Simulation summary

Li2Mn3Rh2O10 (space group I41, tetragonal) / r²SCAN+U / ρ 5.11 g cm⁻³ / E_hull (compound itself excluded from the hull) 12 meV/atom
MnCo2Ni9 (space group I4/mmm, tetragonal), I4/mmm order with 56% unlike pairs / DFT-r2SCAN / ρ 8.970 g cm⁻³ / mean nearest-neighbor separation 2.458 angstrom / unit cell dimension a 4.953 angstrom / unit cell dimension c 21.16 angstrom